Simulation summary

TaNbCN(11-20) (space group P3m1), 6.0 Å film by MACE-MPA-0 (machine-learned potential) -> surface energy 2.35 J/m²
C9H4ClErN2O8 (space group P-1) by HSE06 (remark: 4f levels left out) -> calculated layer band gap 4.45 eV
K3ScU2S6 (space group C2/m) by r2SCAN+rVV10 -> magnetisation 0.23 T, spin polarisation at Fermi level 100 %
CdTe, Ga atom occupying a Cd lattice site paired with a Cl atom occupying a Te lattice site by r²SCAN -> metastable transition level above valence band (+2/+1) 0.73 eV, metastable transition level above valence band (+1/0) 0.62 eV
CuS2F (space group C222_1), holes by r2SCAN with spin–orbit coupling (remark: The undoped crystal's own electrons and holes change the coefficient by 10 μV/K or more up to 10²¹ per cm³ at 300 K, up to 10²¹ at 600 K and up to 10²¹ at 900 K, and the second set's often at heavier doping and lower temperature too. Those values, of which some even have their sign reversed, hang on the overlap, and on giving electrons and holes the same relaxation time. r2SCAN can close a real gap. HSE06 gives these bands no gap) -> Seebeck coefficient at 600 K (doping 1e+18 per cm³) -8 μV/K, Seebeck coefficient at 600 K (doping 1e+19 per cm³) -8 μV/K, Seebeck coefficient at 600 K (doping 1e+20 per cm³) -8 μV/K, Seebeck coefficient at 600 K (doping 1e+21 per cm³) -4 μV/K
Si3As2Se3 (space group P1) by r2SCAN+rVV10 -> net moment 0.00 μB per atom
Cu3Co3Se8 (space group R-3m) by r²SCAN -> colour CIELAB (L*) 75, colour CIELAB (a*) -5, colour CIELAB (b*) 6, colour CIELAB (C*) 8
Zn3BeSe4 (space group I-42m) by r2SCAN shifted to the HSE06 gap -> refractive index at 589 nm (across c) 2.57, refractive index at 589 nm (along c) 2.56
CuPt3O6 (space group Cmmm) by r²SCAN (remark: elastically unstable) -> elastic constant (C11) 334 GPa, elastic constant (C12) 166 GPa, elastic constant (C13) 142 GPa, elastic constant (C22) 358 GPa, elastic constant (C23) 164 GPa, elastic constant (C33) 342 GPa
Co2Ag3Al3(010) (space group Cm), 5.7 Å film by HSE06 (remark: doubtful) -> work function 4.17 eV
amorphous Al0.49Zr0.2K0.17B0.14O1.43 by r2SCAN+rVV10 (remark: a learned potential made the glass) -> density 3.17 g/cm³
Ba3Mg2Cu2Sb4 (space group P-3m1), electron carriers by r2SCAN with spin–orbit coupling (remark: The undoped crystal's own electrons and holes change the coefficient by 10 μV/K or more up to 10¹⁸ per cm³ at 300 K, up to 10¹⁹ at 600 K and up to 10²⁰ at 900 K, and the second set's often at heavier doping and lower temperature too. Those values, of which some even have their sign reversed, hang on the gap, and on giving electrons and holes the same relaxation time. r2SCAN usually makes a gap too narrow. HSE06 gives these bands a gap of 0.56 eV) -> Seebeck coefficient at 600 K (doping 1e+18 per cm³) 55 μV/K, Seebeck coefficient at 600 K (doping 1e+19 per cm³) -293 μV/K, Seebeck coefficient at 600 K (doping 1e+20 per cm³) -280 μV/K, Seebeck coefficient at 600 K (doping 1e+21 per cm³) -112 μV/K
NaLiTa2S4 (space group P-3m1) by r²SCAN -> volume 16.7 Å³ per atom
LiCu2F5 (space group Cmcm) by r2SCAN+U -> energy above hull 46 meV/atom, density 3.98 g/cm³
ScZnGaGe (space group Pmmm) by r²SCAN -> field gradient Vzz (Sc) 0.50 ×10²¹ V/m², field gradient's asymmetry (Sc) 0.15, quadrupole coupling size (Sc) 2.66 MHz, highest NQR line (Sc) 0.568 MHz, field gradient Vzz (Zn) 2.17 ×10²¹ V/m², field gradient's asymmetry (Zn) 0.94
YZn2Sn (space group P4/mmm) by r²SCAN -> reflectance (450 nm) 69 %, reflectance (550 nm) 67 %, reflectance (633 nm) 65 %, reflectance (650 nm) 65 %
LaMgNi2 (space group P63/mmc) by r²SCAN -> energy of formation -0.17 eV per atom
VSi4C5 (space group I-4), (101) surface by r²SCAN (remark: may be polar) -> surface energy 2.88 J/m²
MoRu3Si4 (space group R3) by HISS (remark: without LO-TO splitting) -> top optical phonon 462 cm⁻¹
Bi3NbO7 (space group C222_1) by r²SCAN -> largest electrons' part of the Pockels coefficient 0.03 pm/V
La2Mn2GeSi (space group P4mm) by r2SCAN with spin–orbit coupling -> magnetic anisotropy constant 0.60 MJ/m³, magnetic anisotropy energy 0.25 meV per magnetic atom
Y2VO4(PO4) (space group I-4m2), electrons by HSE06 with spin–orbit coupling -> Seebeck coefficient at 300 K (doping 1e+18 per cm³) -564 μV/K, Seebeck coefficient at 300 K (doping 1e+19 per cm³) -367 μV/K, Seebeck coefficient at 300 K (doping 1e+20 per cm³) -181 μV/K, Seebeck coefficient at 300 K (doping 1e+21 per cm³) -53 μV/K
Y3NiAl3Sn2 (space group P-62m) by r²SCAN -> states at the Fermi level 0.53 per eV per atom
Y10NiCd3 (space group P6_3/mmc) by r²SCAN -> field gradient Vzz (Ni) 10.3 ×10²¹ V/m², field gradient's asymmetry (Ni) 0.00, quadrupole coupling size (Ni) 40.2 MHz, highest NQR line (Ni) 20.1 MHz, field gradient Vzz (Cd) 5.86 ×10²¹ V/m², field gradient's asymmetry (Cd) 0.32